tetragonal LuMn2Ge2 (lutetium manganese germanide) in No. 139 was studied in r2SCAN meta-GGA, where its unit-cell volume equals 175.3 Å³ and its number of formula units Z equals 2.
Within MEAM (force field), MoSi2-type FeAl2 is found to have a unit-cell volume of 82.78 Å³, a number of formula units Z of 2 and a volume per atom of 13.80 Å³.
Within SevenNet-l3i5 (machine-learned potential), triclinic BaGe7As10P2 in No. 2 is found to have a unit-cell volume of 499.9 Å³ and a number of atoms in the cell of 20.
tetragonal ordered SrZr0.5Hf0.5O3 in No. 99 was studied in DFT (PBE), where its unit-cell volume (10 atoms) equals 144.1 Å³ and its volume per atom equals 14.41 Å³.
monoclinic Sr6Bi2SbN in No. 14 was studied in r2SCAN+rVV10, where its unit-cell volume (20 atoms) equals 702.6 Å³.
Within r2SCAN+rVV10, hexagonal PbS (lead sulfide) in No. 194 is found to have a unit-cell volume (Z = 2) of 104.6 Å³ and a volume per atom of 26.15 Å³.
monoclinic ordered InBr0.25Cl0.25I0.5 in No. 8 was studied in PET-OMat-S (machine-learned potential), where its unit-cell volume equals 581.4 Å³ and its number of atoms in the cell equals 16.
Within AM05, MgAu3 in Pm-3m is found to have a unit-cell volume of 68.72 Å³, a number of formula units Z of 1 and a volume per atom of 17.18 Å³.
Within r2SCAN+rVV10, trigonal Pt2Ga2Te5 (platinum gallium telluride) in No. 164 is found to have a unit-cell volume (36 atoms) of 942.1 Å³ and a volume per atom of 26.17 Å³.
Within HSE06 hybrid DFT, Be2SnPbPAs3 in P1 is found to have a unit-cell volume of 175.2 Å³ and a number of formula units Z of 1.
orthorhombic Sc2Co3Ge5 (scandium cobalt germanide) in No. 36 was studied in DFT (PBEsol), where its unit-cell volume (Z = 4) equals 579.2 Å³.
rhombohedral NaBiS2 (sodium bismuth sulfide) in No. 166 was studied in r2SCAN meta-GGA, where its unit-cell volume (hexagonal axes, Z = 3) equals 286.7 Å³.
Within r2SCAN meta-GGA, cubic RaInO3 (radium indium oxide) in No. 221 is found to have a unit-cell volume of 78.25 Å³, a number of formula units Z of 1 and a volume per atom of 15.65 Å³.
Within r2SCAN+rVV10, rhombohedral Pb3SnTe4 (lead tin telluride) in No. 160 is found to have a unit-cell volume (hexagonal axes, 24 atoms) of 811.2 Å³.
trigonal Ni2TeSe6 in No. 162 was studied in DFT (PBEsol), where its unit-cell volume (Z = 1) equals 177.1 Å³.
Within r2SCAN meta-GGA, hexagonal Ta3C (tantalum carbide) in No. 194 is found to have a unit-cell volume (Z = 2) of 121.0 Å³.
2H-WSSe was studied in r2SCAN+D3(BJ)-ATM, where its unit-cell volume equals 116.5 Å³ and its number of atoms in the cell equals 6.
rhombohedral Ge2Si3C2 in No. 160 was studied in PET-OMat-S (machine-learned potential), where its unit-cell volume (hexagonal axes, Z = 6) equals 639.2 Å³.
Within DFT-LDA, trigonal Hf3C2 (hafnium carbide) in No. 164 is found to have a unit-cell volume (Z = 1) of 71.22 Å³ and a volume per atom of 14.24 Å³.
Within r2SCAN meta-GGA, orthorhombic TaCo4P3 (tantalum cobalt phosphide) in No. 44 is found to have a unit-cell volume (Z = 2) of 191.5 Å³.
Within r2SCAN+rVV10, RbKTe5 in Cm is found to have a unit-cell volume (14 atoms) of 527.2 Å³.
hexagonal Pt2Ge (platinum germanide) in No. 194 was studied in SevenNet-l3i5 (machine-learned potential) (remark: doubtful: it relaxed to a cell whose proportions differ from the given one's by over 8%), where its unit-cell volume (Z = 2) equals 94.78 Å³ and its volume per atom equals 15.80 Å³.
MgPdTeO6 in P-31c was studied in r2SCAN meta-GGA, where its unit-cell volume equals 202.0 Å³ and its number of atoms in the cell equals 18.
Within DFT-LDA, orthorhombic Ag2HgSnS2Te2 in No. 42 is found to have a unit-cell volume of 879.7 Å³ and a number of atoms in the cell of 32.